First-principles data

r²SCAN predicts that hexagonal MgAs2O6 [#193] has a phonon entropy Sph(50 K) of 4.5 J/(mol K), a phonon entropy Sph(100 K) of 22.5 J/(mol K), a phonon entropy Sph(200 K) of 74.7 J/(mol K), a phonon entropy Sph(298 K) of 126.9 J/(mol K), a phonon entropy Sph(600 K) of 252.0 J/(mol K) and a phonon entropy Sph(1000 K) of 359.1 J/(mol K).
r2SCAN+U gives triclinic BaLaMnNbO6 [#1] a phonon entropy Sph(50 K) of 20 J/(mol K), a phonon entropy Sph(100 K) of 68 J/(mol K), a phonon entropy Sph(200 K) of 164 J/(mol K), a phonon entropy Sph(298 K) of 240 J/(mol K), a phonon entropy Sph(600 K) of 396 J/(mol K) and a phonon entropy Sph(1000 K) of 520 J/(mol K).